Computed values

| Crystal | Space group | System | Functional | Result |
|---|---|---|---|---|
| AlB2-type ScZn2 | - | - | r2SCAN-L | atomic volume 17.1 Å^3/atom |
| InGa2AsP2 | I-4m2 | - | PET-MAD-S 1.6 (machine-learned potential) | wavenumber of the lowest-lying optical phonon at the Brillouin zone centre (negative if imaginary) 73.96 1/cm; Tr(κL)/3 at 300 K 30.00 W/m-K; lattice thermal conductivity perpendicular to the c axis at 300 K 32.65 W/m-K; average lattice thermal conductivity of the isotopically pure crystal at 300 K 30.57 W/m-K |
| MnNi5P | P4/mmm | - | r2SCAN | shear modulus of elasticity 88.3 GPa; Young's modulus of elasticity 230 GPa; Poisson's ratio σ 0.30; crystal density 7.93 g/cc; bulk modulus B 193 GPa; AU 0.32 |
| GePb2Se2Te | P3m1 | - | HSE06 | crystal density 7.378 g/cc; nearest-neighbor distance averaged over all atoms 2.925 Å; a 4.292 Å; unit cell dimension c 10.90 Å; mean bond length between the Ge site and its 6 nearest neighbours 2.967 Å |
| GaZrN2 | P4/mmm | - | r2SCAN | ΔHf -0.87 eV/atom |
| hexagonal GaN | - | complex formed by a calcium atom occupying a gallium lattice site and a carbon atom occupying a nitrogen lattice site (CaGa–CN) | HSE06 | association energy for Fermi energy at mid-gap (positive means attraction) -0.22 eV; association energy for Fermi energy at the conduction band edge (positive means attraction) -1.33 eV; association energy for neutral pair from neutral constituents (positive means attraction) 0.67 eV |
| MnNi5Pt4 | P4/m | - | r2SCAN | mean density of states in a window of roughly ±0.2 eV centred on EF 0.869 states/eV per atom; spin polarization near EF -56.54 %; largest single-site spin moment (m_max) 3.853 Bohr magnetons |
| rhombohedral FLaO | - | - | r2SCAN with HSE06 band edges | p-type pinning level above the valence band edge 1.36 eV |
| NiP2Y2 | P63/mmc | - | r2SCAN | number of 4d electrons per yttrium atom in filled states 2.0; number of 3d electrons per nickel atom in filled states 8.9; centroid of the occupied Ni 3d PDOS (EF = 0) -1.82 eV; number of 3p electrons per phosphorus atom in filled states 4.0; centroid of the occupied P 3p PDOS (EF = 0) -3.26 eV |
| (111) alpha-AsBiO4 surface | - | - | r2SCAN | E_surf 0.45 J/m^2 |
| BiBrClO4SbSr2 | Pm | P = 8 GPa | TPSS | hole effective mass mh* harmonically averaged over directions 1.183 m₀ |
| CoIrRh2 | I4/mmm | - | r2SCAN | maximum integrated spin magnetization within an atomic sphere 2.11 Bohr magnetons |
| AgAuF4 (112) (I4/mcm) on an InSe (0001) (P63/mmc) substrate | - | - | r2SCAN+rVV10 | interface separation energy 0.317 J/m^2; minimum interfacial distance 2.81 Å; interface dipole barrier 0.695 eV |
| Sc8Zr2In | C2/m | - | r2SCAN | Sc 3d projected DOS at the Fermi level (states/eV per Sc atom) 1.12; Zr 4d projected DOS at the Fermi level (states/eV per Zr atom) 1.02; In 5s projected DOS at the Fermi level (states/eV per In atom) 0.012; In 5p projected DOS at the Fermi level (states/eV per In atom) 0.41 |
| Ga3InIr4La2 | P-4m2 | - | r2SCAN | ρλ along the worst axis 26.9 ×10⁻¹⁶ Ω m² |
| Cr2K2S6U | C2/m | - | r2SCAN | K0 43 GPa |